DFT results

Q: What does r2SCAN give for orthorhombic EuMo2O8Tl (Pbcn, #60)?
A: The convex hull distance ΔE<sub>hull</sub> is 0.0 meV atom⁻¹, the cohesive energy is 5.48 eV/atom, the calculated density is 5.79 g cm⁻³ and the energy of formation including the spin-orbit interaction is -2.285 eV/atom.

As measured, ReCl3 (R-3m) has a = 10.33, c = 20.36 Å (single crystal, high-temperature form, hexagonal axes, X-ray diffraction).
Task: estimate the optB86b-vdW result for rhombohedral ReCl<sub>3</sub> (R-3m).
Answer: a 10.228 angstrom and c-axis length 20.247 angstrom

Task: estimate the r2SCAN+rVV10 result for K2LiUSe4 (P2/m).
Answer: zz component of the Li electric-field-gradient tensor in its principal axis system 0.02 ×10²¹ V/m², asymmetry parameter of the electric field gradient at Li 0.49, absolute value of eQV_zz/h at the lithium nucleus 0.020 MHz and highest-frequency Li NQR line 0.010 MHz

Q: What does r2SCAN give for the (110) cubic Rb<sub>2</sub>B<sub>12</sub>H<sub>12</sub> surface (Fm-3) (H (out of B<sub>2</sub>H<sub>3</sub>) termination above 2 H, B, B<sub>2</sub>H<sub>2</sub> (out of B<sub>2</sub>H<sub>3</sub>) and B<sub>2</sub>H)?
A: The occupied surface-state level above the bulk VBM is 0.35 eV and the mean in-plane tensile surface stress is 0.0 N/m.

Q: What does HSE06 give for monoclinic CaMgCrO<sub>4</sub>F (C2/c)?
A: The max abs(m) in Cr atomic spheres is 0.78 μ_B.

Task: estimate the r2SCAN shifted to the HSE06 gap result for orthorhombic CaAgPO<sub>4</sub> (Cmcm).
Answer: RI at 589 nm (along a) 1.76, n<sub>b</sub>(589 nm) 1.79 and refractive index at 589 nm for light polarized along c 1.78

Task: estimate the r2SCAN+D3(BJ) result for monoclinic C<sub>12</sub>H<sub>12</sub>S<sub>4</sub> (P2<sub>1</sub>/c) (external pressure of 6 GPa).
Answer: a 5.804 angstrom, b 12.69 angstrom, c-axis length 12.46 angstrom, calculated density 2.061 g cm⁻³, average nearest-neighbor distance 1.233 angstrom and smallest first-neighbour distance of hydrogen 1.085 angstrom

Q: What does the RPA on formation and cohesion (on r2SCAN's orbitals) give for tetragonal CuAu<sub>2</sub>NbTe<sub>4</sub> (P-42m)?
A: The RPA cohesive energy is 3.47 eV/atom and the formation energy in the random phase approximation is -0.265 eV/atom.